DFT results

HfZrO4 (I41/a); r2SCAN; electronic permittivity: 4.90; lowest optical vibration at Γ: 74 cm⁻¹; highest vibration at Γ, with the longitudinal shift: 735 cm⁻¹; mean frequency of the polar vibrations: 86 cm⁻¹
BaSb2O6 (P-31m, trigonal); r2SCAN; electronic permittivity: 3.25
ordered LiI0.4Br0.6 (C2/m, monoclinic); r2SCAN; electronic permittivity: 3.49
sodium vanadium oxide (Na3VO4) (Pmn21, orthorhombic); r2SCAN; electronic permittivity: 2.55; lowest optical vibration at Γ: 90 cm⁻¹; highest vibration at Γ, with the longitudinal shift: 904 cm⁻¹